Simulation summary

Calculations on Bi1 Br6 Li1 Tl2 (space group No. 14) with r2SCAN+rVV10 yield a V<sub>zz</sub> at the Li nucleus of 0.013 ×10²¹ V/m², an EFG asymmetry parameter η at the Li site of 0.96, a magnitude of the Li quadrupole coupling constant of 0.013 MHz, a highest zero-field quadrupole resonance frequency of the Li nuclei of 0.007 MHz, a V<sub>zz</sub> at the Tl nucleus of -3.71 ×10²¹ V/m² and an EFG asymmetry parameter η at the Tl site of 0.18. Calculations on Ca2 Ge4 Mg1 Ni3 (space group No. 115) with DFT-r2SCAN yield a V<sub>zz</sub> at the Ca nucleus of 1.29 ×10²¹ V/m², an EFG asymmetry parameter η at the Ca site of 0.14, a magnitude of the Ca quadrupole coupling constant of 1.28 MHz, a highest zero-field quadrupole resonance frequency of the Ca nuclei of 0.273 MHz, a V<sub>zz</sub> at the Mg nucleus of -0.05 ×10²¹ V/m² and an EFG asymmetry parameter η at the Mg site of 0.00.